crystal; space group; theory; remark; result
AgInTe2; I-42d; r2SCAN meta-GGA; -; unit cell volume (16 atoms) 544.8 Å³
beta-cristobalite-type GeO2; I-42d; DFT-LDA; -; "conventional cell volume 185.1 Å³; number of atoms in the cell 12"
I2 Pb1; C2/m; r²SCAN+rVV10; -; "conventional cell volume 713.3 Å³; number of formula units Z 6; volume per atom 39.63 Å³"
PtPdSi; P-62m; r²SCAN+SOC; -; "unit-cell volume 129.5 Å³; number of formula units Z 3"
Ho2 I2 Sn1; R-3m; r²SCAN+rVV10; -; unit cell volume (hexagonal axes, Z = 3) 517.2 Å³
Cd1 Fe4 Mg1 O8; F-43m; r²SCAN+U; -; "volume of the conventional unit cell 637.8 Å³; number of formula units Z 4"
F2 O2 S1; P41212; r²SCAN+rVV10; -; "unit-cell volume 283.0 Å³; number of formula units Z 4"
Cd1 P1 Pt5; P4/mmm; TM; -; "volume of the conventional unit cell 108.3 Å³; number of atoms in the cell 7"
Hf1 Ni1 O3; R-3; SevenNet-l3i5 (machine-learned potential); -; unit cell volume (hexagonal axes, 30 atoms) 343.6 Å³
Nb; -; PET-OMat-S (machine-learned potential); -; "conventional cell volume 36.58 Å³; number of atoms in the cell 2; volume per atom 18.29 Å³"
Mg3In2N; P-3m1; r2SCAN meta-GGA; -; conventional cell volume (6 atoms) 117.8 Å³
V4Rh4Zn3In; I4mm; PET-MAD-S 1.6 (machine-learned potential); -; "conventional cell volume 341.2 Å³; number of formula units Z 2"
Nb1 Pd2 Zn1; I4/mmm; MACE-MPA-0 (machine-learned potential); -; "unit-cell volume 124.4 Å³; number of formula units Z 2"
In1 Pu2 Rh2; P4/mbm; DFT (PBEsol); -; cell volume V (10 atoms) 201.7 Å³
Co2 Hf3 Si3; Cmcm; DFT (PBEsol); -; "volume of the conventional unit cell 472.4 Å³; number of formula units Z 4"
Ag2Cu; P4/nmm; EAM (force field); -; "unit cell volume (6 atoms) 93.61 Å³; volume per atom 15.60 Å³"
InGaS3; P61; r2SCAN meta-GGA; -; "volume of the conventional unit cell (Z = 6) 716.6 Å³; volume per atom 23.89 Å³"
I1 O4 P1 Pb2; P21/c; r2SCAN meta-GGA; -; "unit cell volume 648.6 Å³; number of formula units Z 4"
Hg1 In1 Pd2 Sc4; C2/m; SOGGA; -; "volume of the conventional unit cell 308.2 Å³; number of formula units Z 2"
S1 Ta1 Te3 Ti1; P3m1; rVV10; -; "cell volume 155.9 Å³; number of formula units Z 1"
Ag1 Cu2 Sn1; Pmm2; MACE-MPA-0 (machine-learned potential); -; "unit-cell volume 129.4 Å³; number of formula units Z 2"
Ag2AuCoO4; Pm; r²SCANh; doubtful: it relaxed to a cell whose proportions differ from the given one's by over 8%; "volume of the conventional unit cell 114.1 Å³; number of formula units Z 1"
Ge; -; Tersoff (force field); -; volume of the conventional unit cell (8 atoms) 181.0 Å³
Ga1 Sb1; -; revPBE+D3(BJ); -; "unit cell volume (8 atoms) 227.9 Å³; volume per atom 28.49 Å³"
InGaN2; P3m1; DFT-LDA; -; "volume of the unit cell 105.3 Å³; number of atoms in the cell 8"
MoP; P-6m2; DFT (PBEsol); -; "volume of the conventional unit cell 28.29 Å³; number of atoms in the cell 2; volume per atom 14.14 Å³"
B1 Ga1 Na2 O4; I-4; HSE06 hybrid DFT; -; "cell volume 170.9 Å³; number of atoms in the cell 16"
CuTe2F; P21; r²SCAN+rVV10; -; "conventional cell volume 184.5 Å³; number of atoms in the cell 8"
Fe1 Na1 S2; C2/m; r2SCAN meta-GGA; "not the ground state; doubtful"; "unit cell volume 304.8 Å³; number of formula units Z 4"
In2GaAlSe4; C2; DFT (PBEsol); -; unit cell volume (16 atoms) 429.3 Å³
alpha-SnS; Pnma; rev-vdW-DF2; -; "cell volume 196.9 Å³; number of formula units Z 4"
Al3 Ir1 Ti2; P63/mmc; r2SCAN meta-GGA; -; "volume of the unit cell (Z = 2) 185.9 Å³; volume per atom 15.49 Å³"